crystal	space group	case	theory	remark	result
NaSn(AsO4)(CO3)	P21, #4	-	DFT (r2SCAN)	-	atomic volume 14 A^3/atom
Ag2PdCr2S6	C2/m, #12	absolute temperature 300 K	DFT (r2SCAN)	-	κ_ph ∥ a 6.1 W/(m·K); b-direction phonon thermal conductivity k_ph 5.6 W/(m·K); phonon thermal conductivity parallel to c 4.5 W/(m·K)
NiAl/AlGaN2(0001) metal-semiconductor junction	-	-	DFT (r2SCAN)	-	interface energy 1.76 J m-2
Hf2Mn3Ir	R-3m	-1% biaxial strain in the (11-20) plane	hybrid DFT (HSE06)	not the ground state	atomic volume 17 A^3/atom